With LDA, we obtain for Ni<sub>3</sub>IrCo<sub>4</sub> [C222] (remark: doubtful: it includes the strain energy of another functional's geometry) an energy of mixing ΔE<sub>mix</sub> (reference states: IrCo and NiCo, both in space group I41/amd) of 27.74 meV/atom.